{"formula": "Zn3(AsO4)2", "sg": "P21/c", "case": "N on O's site, site 4e at 0.18 0.63 0.75", "xc": "r2SCAN with HSE06 band edges", "(0/1−) thermodynamic transition level above the valence band edge [eV]": 2.50, "(0/1−) thermodynamic transition level below the conduction band edge [eV]": 1.88}
{"formula": "ZnAu₂F₈", "sg": "P2₁/c, monoclinic", "case": "F vacancy (V_F), site 4e at 0.07 0.1 0.19", "xc": "DD-RSH-CAM", "remark": "further charges may be stable", "(1+/0) thermodynamic transition level above the valence band edge [eV]": 3.14, "(1+/0) thermodynamic transition level below the conduction band edge [eV]": 3.98, "(0/1−) thermodynamic transition level above the valence band edge [eV]": 6.63, "(0/1−) thermodynamic transition level below the conduction band edge [eV]": 0.49}
{"formula": "P₂N₆H₁₀S", "sg": "P2₁/c, monoclinic", "case": "S vacancy (V_S)", "xc": "DD-RSH-CAM", "(2+/1+) thermodynamic transition level above the valence band edge [eV]": 2.01, "(2+/1+) thermodynamic transition level below the conduction band edge [eV]": 5.29, "(1+/0) thermodynamic transition level above the valence band edge [eV]": 2.34, "(1+/0) thermodynamic transition level below the conduction band edge [eV]": 4.96, "(0/1−) thermodynamic transition level above the valence band edge [eV]": 6.58, "(0/1−) thermodynamic transition level below the conduction band edge [eV]": 0.72}
{"formula": "rutile (TiO₂)", "case": "Pt atom occupying a Ti lattice site (Pt_Ti)", "xc": "DD-RSH-CAM", "(2+/1+) thermodynamic transition level above the valence band edge [eV]": 0.95, "(2+/1+) thermodynamic transition level below the conduction band edge [eV]": 3.12, "(1+/0) thermodynamic transition level above the valence band edge [eV]": 0.97, "(1+/0) thermodynamic transition level below the conduction band edge [eV]": 3.10, "(0/1−) thermodynamic transition level above the valence band edge [eV]": 3.12, "(0/1−) thermodynamic transition level below the conduction band edge [eV]": 0.95}
{"formula": "Ag₂MgSiSe₃S", "sg": "Cm, monoclinic", "case": "Se vacancy (V_Se), site 2a at 0.66 0 0.25", "xc": "HSE06", "(2+/0) thermodynamic transition level above the valence band edge [eV]": 0.52, "(2+/0) thermodynamic transition level below the conduction band edge [eV]": 1.38, "(0/1−) thermodynamic transition level above the valence band edge [eV]": 1.58, "(0/1−) thermodynamic transition level below the conduction band edge [eV]": 0.32}
{"formula": "ZnSnSbAs", "sg": "Cc, monoclinic", "case": "H at an interstitial site (Hᵢ)", "xc": "HSE06", "(1+/0) thermodynamic transition level above the valence band edge [eV]": 0.51, "(1+/0) thermodynamic transition level below the conduction band edge [eV]": 0.00}
{"formula": "heidornite (Na₂Ca₃B₅O₈(SO₄)₂(OH)₂Cl)", "case": "Be atom occupying a B lattice site (Be_B), site 4e at 0 0.81 0.25", "xc": "HSE06", "remark": "further charges may be stable", "(0/1−) thermodynamic transition level above the valence band edge [eV]": 1.49, "(0/1−) thermodynamic transition level below the conduction band edge [eV]": 6.02}
{"formula": "4H-SiC", "case": "vacancy–As complex (V_Si–As_Si)", "xc": "r2SCAN", "remark": "As_Si–v_Si can rearrange into a lower defect", "(1−/2−) thermodynamic transition level above the valence band edge [eV]": 1.96, "(2−/3−) thermodynamic transition level above the valence band edge [eV]": 2.39}
{"formula": "HgPbP₁₄", "sg": "Pnma, orthorhombic", "case": "O atom occupying a P lattice site (O_P), site 8d at 0.14 0.05 0.14", "xc": "r2SCAN with HSE06 band edges", "(1+/1−) thermodynamic transition level above the valence band edge [eV]": 1.48, "(1+/1−) thermodynamic transition level below the conduction band edge [eV]": 0.56}
{"formula": "Pb₃ZrTi₂O₉", "sg": "Pmm2, orthorhombic", "case": "Pb antisite on the Zr site (Pb_Zr)", "xc": "r2SCAN with HSE06 band edges", "(0/2−) thermodynamic transition level above the valence band edge [eV]": 1.89, "(0/2−) thermodynamic transition level below the conduction band edge [eV]": 1.50}
{"formula": "stannite CuZn2GaSe4", "sg": "I-42m", "case": "interstitial H", "xc": "r2SCAN with HSE06 band edges", "(1+/1−) thermodynamic transition level above the valence band edge [eV]": 1.24, "(1+/1−) thermodynamic transition level below the conduction band edge [eV]": 0.56}
{"formula": "Ba₃ZnPtO₆", "sg": "R3̄c, rhombohedral", "case": "O self-interstitial (Oᵢ)", "xc": "r2SCAN with HSE06 band edges", "(0/2−) thermodynamic transition level above the valence band edge [eV]": 2.02, "(0/2−) thermodynamic transition level below the conduction band edge [eV]": 2.29}
{"formula": "antipolar orthorhombic HfO₂", "case": "C atom occupying an O lattice site (C_O), site 8c at 0.13 0.71 0.37", "xc": "HSE06", "(1−/2−) thermodynamic transition level above the valence band edge [eV]": 3.75, "(1−/2−) thermodynamic transition level below the conduction band edge [eV]": 2.22}
{"formula": "BiSb₃Te₆", "sg": "Cm, monoclinic", "case": "H at an interstitial site (Hᵢ)", "xc": "r2SCAN+rVV10 with HSE06 band edges", "(1+/1−) thermodynamic transition level above the valence band edge [eV]": 0.34, "(1+/1−) thermodynamic transition level below the conduction band edge [eV]": 0.17}
{"formula": "amorphous HfSiO4", "case": "H on O's site, mean over sites", "xc": "r2SCAN", "remark": "the same calculation in HSE06 failed its lab check; a learned potential made the glass", "(1+/0) thermodynamic transition level above the valence band edge [eV]": 3.81, "(0/1−) thermodynamic transition level above the valence band edge [eV]": 3.65, "(1+/1−) thermodynamic transition level above the valence band edge [eV]": 3.73}
{"formula": "skutterudite IrP₃", "case": "C atom occupying a P lattice site (C_P)", "xc": "HSE06", "(0/1−) thermodynamic transition level above the valence band edge [eV]": 0.00, "(0/1−) thermodynamic transition level below the conduction band edge [eV]": 0.72}